DFT results

Crystal & Space group & Functional & Result \\
\hline
SnZnF4 & P1, triclinic & r²SCAN & theoretical minimum direct band gap 3.82 eV; theoretical band gap including spin-orbit coupling 3.78 eV \\
TiHfScMgO6 & R3, rhombohedral & HSE06 & theoretical minimum direct band gap 2.47 eV \\
ZnHg2S3 & P3m1, trigonal & HSE06 & theoretical minimum direct band gap 0.97 eV; theoretical band gap including spin-orbit coupling 0.96 eV; theoretical minimum direct band gap with spin-orbit coupling 0.96 eV \\
Si13F42 & Pm, monoclinic & HSE06 & theoretical minimum direct band gap 3.13 eV; crystallographic density Dx 1.76 g/cc; decomposition energy ΔEd (compound minus competing phases) 51 meV/atom \\
silicon tetraiodide (SiI4) & Pa-3, cubic & vdW-DF-cx & theoretical minimum direct band gap 2.58 eV \\
C14H18Cl2N2O2 & P-1, triclinic & r2SCAN+rVV10 & theoretical minimum direct band gap 3.70 eV \\
InScS2 & R3m, rhombohedral & HSE06 & theoretical minimum direct band gap 2.22 eV; theoretical band gap including spin-orbit coupling 0.88 eV \\
In4BaSe7 & Pmn2_1, orthorhombic & HSE06 & theoretical minimum direct band gap 2.21 eV; crystallographic density Dx 5.01 g/cc; decomposition energy ΔEd (compound minus competing phases) 36 meV/atom \\